Calculated properties

## Fe1 Ga1 Sc1 (Imma)
r²SCAN + SOC results
magnetic hardness parameter κ: 1.13
theoretical limit of the magnetic energy product (BH)_max: 32 kJ/m³
spin-only magnetisation: 0.40 T